Within HSE, SnMgNaCl6 (P-31c, trigonal) is found to have a calculated energy gap of 0.8 eV.